First-principles data

MS1 gives Mg5Se2Te3 (space group R3m) a unit cell volume (hexagonal axes, 30 atoms) of 930.8 Å³ and a volume per atom of 31.03 Å³.
DFT (PBE) gives Ba2O6SnZr (space group P4/mmm, #123) a unit cell volume of 149.2 Å³, a number of atoms in the cell of 10 and a volume per atom of 14.92 Å³.
r2SCAN+U gives Cr2F5KO (space group P4/mmm, #123) a unit cell volume (18 atoms) of 233.5 Å³.
DFT (r2SCAN) gives PbN3Cl (space group P21/m) a unit cell volume (Z = 2) of 171.7 Å³ and a volume per atom of 17.17 Å³.
r2SCAN+rVV10 predicts that In4Se3 (space group Pnnm) has a unit cell volume (Z = 4) of 775.6 Å³.
SevenNet-0 (machine-learned potential) predicts that AlIn3O6 (space group R3, #146) has a unit cell volume (hexagonal axes) of 360.3 Å³ and a number of formula units Z of 3.
DFT (r2SCAN) predicts that CdHg2MgTe4 (space group I-4) has a unit cell volume of 559.8 Å³ and a number of formula units Z of 2.
PET-OMat-S (machine-learned potential) gives CuFeO6Sr2 (space group Fm-3m, #225) a unit cell volume of 473.6 Å³ and a number of formula units Z of 4.
MS1 gives AuO2Sb (space group R-3m, #166) a unit cell volume (hexagonal axes) of 209.0 Å³ and a number of atoms in the cell of 12.
DFT (PBEsol) gives Al2PAs (space group P3m1) a unit cell volume of 86.83 Å³ and a number of formula units Z of 1.
DFT (PBEsol) gives L12 TiPt3 (space group Pm-3m) a unit cell volume (4 atoms) of 59.24 Å³.
DFT (LDA) predicts that ordered ZnSi0.5Ge0.5Se3 (space group R3, #146) has a unit cell volume (hexagonal axes) of 633.0 Å³ and a number of atoms in the cell of 30.
optB86b-vdW predicts that Cl3H4N (space group P-42m, #111) has a unit cell volume (8 atoms) of 130.7 Å³.
PBEsol+D3 predicts that rutile MgF2 (space group P42/mnm) has a unit cell volume (Z = 2) of 65.11 Å³.
r2SCAN+D4 gives Bi2Hg3Te6 (space group P31m, #157) a unit cell volume (11 atoms) of 378.8 Å³.
r2SCAN+rVV10 gives As4Ni4Sr3 (space group Immm, #71) a unit cell volume (22 atoms) of 420.6 Å³.
DFT (PBEsol) predicts that PtCuAl2 (space group P-6m2) has a unit cell volume (Z = 1) of 56.86 Å³.
PET-OMAD-S (machine-learned potential) predicts that Ba4Ga6PbPt4Sn (space group P1, #1) has a unit cell volume of 383.6 Å³, a number of atoms in the cell of 16 and a volume per atom of 23.98 Å³.
DFT (LDA) predicts that Hf2Mn2Al3 (space group P6/mmm) (remark: not the ground state) has a unit cell volume (Z = 1) of 105.2 Å³ and a volume per atom of 15.02 Å³.
DFT (PBE) predicts that wurtzite cadmium(II) telluride (space group P63mc, #186) has a unit cell volume (Z = 2) of 145.8 Å³.
r2SCAN+rVV10 predicts that YMgCH (space group Pnma) has a unit cell volume of 208.2 Å³ and a number of atoms in the cell of 16.
r2SCAN+rVV10 predicts that AlGa5N6 (space group R3, #146) has a unit cell volume (hexagonal axes, 36 atoms) of 401.2 Å³.
DFT (r2SCAN) predicts that AsTe (space group Fm-3m, #225) has a unit cell volume (8 atoms) of 205.3 Å³.
r2SCAN+U predicts that Mn3O10Sr4 (space group Cmce, #64) has a unit cell volume of 856.1 Å³ and a number of formula units Z of 4.
SevenNet-0 (machine-learned potential) predicts that GaNbO4 (space group Pmc21) has a unit cell volume of 206.6 Å³ and a number of atoms in the cell of 12.
DFT (r2SCAN) gives NaCl-type thorium monoantimonide a unit cell volume of 259.1 Å³ and a number of formula units Z of 4.
DFT (PBEsol) gives Cd2SSe5Zn4 (space group Cm, #8) a unit cell volume (Z = 2) of 565.6 Å³.
DFT (PBEsol) gives MgS2SeSn2 (space group I4mm, #107) a unit cell volume of 278.6 Å³ and a number of formula units Z of 2.
optB88-vdW gives Cu2PtRh (space group Cmmm, #65) a unit cell volume (Z = 2) of 110.2 Å³.
DFT (PBE) gives PbS2Sn (space group P4/mmm, #123) a unit cell volume (4 atoms) of 106.2 Å³.
r2SCAN+rVV10 predicts that H2I8Pd (space group P-1, #2) has a unit cell volume (Z = 1) of 380.3 Å³ and a volume per atom of 34.57 Å³.
r2SCAN+rVV10 predicts that Br6K2Tc (space group Fm-3m, #225) has a unit cell volume (Z = 4) of 1089 Å³.